Simulation summary

Task: estimate the GGA-PBEsol result for monoclinic Al3InP2Sb2 (C2, no. 5).
Answer: unit cell volume 409.4 Å³ and number of atoms in the cell 16

Q: What does SCAN+rVV10 give for monoclinic NaH2I (P2_1/m, no. 11)?
A: The cell volume V (Z = 2) is 185.4 Å³.

Task: estimate the PET-OMAD-S+D3(BJ) (machine-learned potential) result for reidite (ZrSiO4) (I4_1/a, no. 88).
Answer: unit cell volume (Z = 4) 231.1 Å³ and volume per atom 9.630 Å³

Task: estimate the MACE-MPA-0 (machine-learned potential) result for hexagonal InScO3 (P6_3/mmc, no. 194).
Answer: unit cell volume 131.8 Å³ and number of atoms in the cell 10

Q: What does GGA-PBEsol give for cubic Al11Cu5Li16 (F-43m, no. 216)?
A: The volume of the unit cell is 1812 Å³, the number of formula units Z is 4 and the volume per atom is 14.16 Å³.

Q: What does MACE-MPA-0 (machine-learned potential) give for monoclinic TaAlSr2S6 (C2/m, no. 12)?
A: The conventional cell volume is 437.8 Å³ and the number of formula units Z is 2.

Q: What does r²SCAN give for monoclinic In2SrBaSe5 (Cc, no. 9)?
A: The cell volume is 1189 Å³ and the number of formula units Z is 4.

Q: What does r²SCAN give for tetragonal Ag4MgP2 (P4_2/mnm, no. 136)?
A: The cell volume V is 259.8 Å³ and the number of atoms in the cell is 14.

Task: estimate the MEAM (force field) result for orthorhombic Ni2CoFe (Pmmm, no. 47) (remark: not the ground state).
Answer: unit cell volume (4 atoms) 45.13 Å³

Task: estimate the GGA-PBEsol result for ScMoV4 (F-43m).
Answer: unit cell volume 353.0 Å³ and number of atoms in the cell 24

Q: What does r²SCAN+D3(BJ) give for monoclinic La4AsPBr4 (C2/m, no. 12)?
A: The cell volume V (20 atoms) is 639.3 Å³.

Q: What does PBE+U give for triclinic Fe3SeO6 (P-1, no. 2)?
A: The conventional cell volume (Z = 2) is 224.4 Å³.

Task: estimate the CHGNet 0.3.0 (machine-learned potential) result for rhombohedral Ti8LiO13 (R-3, no. 148).
Answer: cell volume V (hexagonal axes, Z = 3) 734.4 Å³

Task: estimate the SevenNet-l3i5 (machine-learned potential) result for Ba2CoTaO6 (P4/mmm).
Answer: unit-cell volume (Z = 1) 138.2 Å³

Q: What does PBE+D3 give for monoclinic NbInO4 (P2/c, no. 13)?
A: The unit cell volume (Z = 2) is 146.9 Å³.

Q: What does r²SCAN give for Hf3Ge (P42/n)?
A: The conventional cell volume (Z = 8) is 647.7 Å³.

Task: estimate the r²SCAN+rVV10 result for In2Te2S (Imm2).
Answer: unit cell volume 327.0 Å³ and number of formula units Z 2

Task: estimate the SevenNet-0 (machine-learned potential) result for monoclinic Hg8BeMgS4Se6 (C2, no. 5).
Answer: conventional cell volume 1094 Å³ and number of atoms in the cell 40

Task: estimate the PET-OMAD-S (machine-learned potential) result for monoclinic SnGaMg2Sr2 (P2_1/m, no. 11).
Answer: unit cell volume 339.2 Å³ and number of formula units Z 2

Task: estimate the MACE-MPA-0+D3(BJ) (machine-learned potential) result for zinc-blende ZnS.
Answer: cell volume V 155.9 Å³, number of formula units Z 4 and volume per atom 19.49 Å³

Task: estimate the r²SCAN+rVV10 result for monoclinic InAgTeSe (Cc, no. 9).
Answer: conventional cell volume (Z = 4) 486.4 Å³ and volume per atom 30.40 Å³

Q: What does r²SCAN+rVV10 give for γ-Zn3P2O8 (P2_1/c, no. 14)?
A: The volume of the conventional unit cell is 313.3 Å³ and the number of atoms in the cell is 26.

Q: What does r²SCAN+D4 give for monoclinic BiSbSe3 (P2_1/c, no. 14)?
A: The volume of the unit cell (20 atoms) is 574.4 Å³.

Q: What does r²SCAN give for tetragonal AlHf9Si4 (I4/mcm, no. 140)?
A: The unit cell volume (56 atoms) is 1049 Å³ and the volume per atom is 18.74 Å³.

Q: What does GFN1-xTB (tight binding) give for trigonal Si3Ge2Sn (P3m1, no. 156)?
A: The cell volume V is 145.9 Å³ and the number of atoms in the cell is 6.

Task: estimate the GGA-PBEsol result for rhombohedral BiSr2I (R-3m, no. 166).
Answer: unit cell volume (hexagonal axes) 473.5 Å³, number of formula units Z 3 and volume per atom 39.46 Å³

Q: What does r²SCAN give for orthorhombic InRbCsBr5 (Pmmm, no. 47)?
A: The unit cell volume is 323.6 Å³ and the number of atoms in the cell is 8.

Task: estimate the vdW-DF-cx result for PbSe2 (P63mc).
Answer: volume of the conventional unit cell (Z = 2) 156.4 Å³ and volume per atom 26.06 Å³

Task: estimate the r²SCAN+rVV10 result for tetragonal GaCuGeTe4 (I-4, no. 82).
Answer: volume of the conventional unit cell 405.0 Å³ and number of atoms in the cell 14

Q: What does HSE give for orthorhombic MnTa3 (Cmmm, no. 65)?
A: The unit cell volume is 130.1 Å³ and the number of atoms in the cell is 8.

Q: What does GGA-PBEsol give for tetragonal In3Co4Mg (P4/mmm, no. 123)?
A: The unit cell volume is 113.2 Å³ and the number of atoms in the cell is 8.

Q: What does r²SCAN give for ZnGeF6 (P-31c)?
A: The unit cell volume is 183.4 Å³ and the number of atoms in the cell is 16.